1. C₁₂H₁₄BiBr₅N₂ in P2₁, #4: r2SCAN+rVV10 electron density of states mass 4.9 m_e, effective density of conduction states at 300 K 2.7e+20 per cm³, distance to the next conduction band 0.00 eV, hole mass 1.2 m_e, hole density of states mass 2.1 m_e, effective density of valence states at 300 K 7.8e+19 per cm³